At the HSE06 level, IrGaGe in F-43m shows a cell volume V of 203.7 Å³ and a number of formula units Z of 4.
At the AM05 level, Sc3ZrCu2 in P4/mmm shows a cell volume V (6 atoms) of 112.0 Å³.
At the r2SCAN level, MnCeAsO in P4/nmm shows a cell volume V (8 atoms) of 148.3 Å³.
At the r2SCAN level, Cu₂AgLi₂ in I4/mmm shows a cell volume V of 134.0 Å³ and a number of formula units Z of 2.
According to r2SCAN, Co₄FeMn₃ in R-3m has a cell volume V (hexagonal axes, 24 atoms) of 275.0 Å³.
At the MACE-MPA-0 (machine-learned potential) level, CoAg in R-3m shows a cell volume V (hexagonal axes) of 87.85 Å³ and a number of atoms in the cell of 6.
At the r2SCAN+rVV10 level, Mg₂ThNaP₂N in P4/nmm shows a cell volume V of 276.2 Å³, a number of formula units Z of 2 and a volume per atom of 19.73 Å³.
According to PBEsol, Sn₄Co₂Mn in R-3m has a cell volume V (hexagonal axes, Z = 3) of 349.1 Å³ and a volume per atom of 16.62 Å³.
At the r2SCAN level, FeCo4Al3 in P4/mmm shows a cell volume V of 90.88 Å³ and a number of atoms in the cell of 8.
According to LDA, ZrSeTe in P3m1 has a cell volume V (3 atoms) of 77.19 Å³.
According to r2SCAN+rVV10, zirconium diselenide in R-3m has a cell volume V (hexagonal axes, 9 atoms) of 237.2 Å³.
According to PET-MAD-S 1.6 (machine-learned potential), Ba2Ta2O7 in Imma has a cell volume V of 652.3 Å³ and a number of atoms in the cell of 44.
According to MACE-MPA-0 (machine-learned potential), ScBiCu₂Se₄ in I-42m has a cell volume V (16 atoms) of 424.8 Å³ and a volume per atom of 26.55 Å³.
At the HSE06 level, vanadium phosphide in I4₁md shows a cell volume V of 102.2 Å³ and a number of atoms in the cell of 8.
At the r2SCAN+U level, Mn₂MgCl₆ in P4₂/mnm shows a cell volume V of 407.5 Å³ and a number of atoms in the cell of 18.
According to HSE06, Gd3CuAg2O6 in C2/m has a cell volume V of 406.5 Å³ and a number of formula units Z of 2.
According to BEEF-vdW, wurtzite AlN in P63mc has a cell volume V of 42.60 Å³ and a number of formula units Z of 2.
According to r2SCAN, FeNi₃La₄O₁₂ in P-1 has a cell volume V (Z = 1) of 229.0 Å³.
At the EAM (force field) level, AlMo₅ in Cmmm shows a cell volume V of 191.0 Å³ and a number of formula units Z of 2.
At the rev-vdW-DF2 level, RuLu in Pm-3m shows a cell volume V of 36.27 Å³ and a number of atoms in the cell of 2.
At the CHGNet 0.3.0 (machine-learned potential) level, Ga2AlSbAs2 in Imm2 shows a cell volume V of 307.5 Å³ and a number of atoms in the cell of 12.
At the PBE level, Ge₃Si₃N₈ in C2 shows a cell volume V of 298.1 Å³, a number of atoms in the cell of 28 and a volume per atom of 10.65 Å³.
According to LDA, Sc₂MgSeSTe₂ in P1 has a cell volume V of 208.7 Å³ and a number of atoms in the cell of 7.
At the r2SCAN+D3(BJ) level, AgAlCOCl4 in P-1 shows a cell volume V (Z = 2) of 384.4 Å³ and a volume per atom of 24.03 Å³.